Calculated properties

Q: What does PBE+D3 give for CsPbIClBr in Pmmm?
A: The volume of the unit cell (Z = 1) is 216.8 Å³.

Q: What does BLYP+D3 give for Cs4H4TeS3 in Cm?
A: The volume of the unit cell is 742.2 Å³ and the number of atoms in the cell is 24.

Q: What does r²SCAN give for Ba3CaNp2O9 in C2/m?
A: The volume of the unit cell (Z = 2) is 497.4 Å³.

Q: What does r²SCAN give for Pb3Se4 in Pbam?
A: The volume of the unit cell (14 atoms) is 428.7 Å³ and the volume per atom is 30.62 Å³.

Q: What does r²SCAN+rVV10 give for indium monotelluride (InTe) in C2/m?
A: The volume of the unit cell is 257.7 Å³, the number of formula units Z is 4 and the volume per atom is 32.21 Å³.

Task: estimate the r²SCAN+rVV10 result for W4C3 in R-3m.
Answer: volume of the unit cell (hexagonal axes, Z = 3) 235.3 Å³

Task: estimate the r²SCAN result for KAu4 in Cmcm.
Answer: volume of the unit cell 603.0 Å³ and number of formula units Z 4

Task: estimate the GGA-PBEsol result for KBaOH in P4/nmm.
Answer: volume of the unit cell (Z = 2) 171.5 Å³

Task: estimate the GGA-PBEsol result for Ti4MoCo3 in P4/mmm.
Answer: volume of the unit cell 106.6 Å³ and number of formula units Z 1

Task: estimate the PBE+D3(BJ) result for Ga2TeSe in R3m.
Answer: volume of the unit cell (hexagonal axes) 324.1 Å³, number of atoms in the cell 12 and volume per atom 27.01 Å³

Q: What does SCAN give for Na2BeGeSb2 in P3m1?
A: The volume of the unit cell is 153.0 Å³ and the number of atoms in the cell is 6.

Task: estimate the SevenNet-l3i5 (machine-learned potential) result for lanthanum lutetium oxide (LaLuO3) in P3m1.
Answer: volume of the unit cell 73.70 Å³ and number of formula units Z 1

Q: What does LDA give for ScInN2 in P4/mmm?
A: The volume of the unit cell is 46.90 Å³ and the number of atoms in the cell is 4.

Task: estimate the r²SCAN+rVV10 result for Y2AgTe in R-3m.
Answer: volume of the unit cell (hexagonal axes) 333.5 Å³ and number of atoms in the cell 12

Task: estimate the HSE06 result for NiPd in R-3m (remark: doubtful).
Answer: volume of the unit cell (hexagonal axes, Z = 6) 164.2 Å³

Task: estimate the MACE-MPA-0+D3(BJ) (machine-learned potential) result for Ba2LaTaO6 in P21/c.
Answer: volume of the unit cell 326.2 Å³ and number of atoms in the cell 20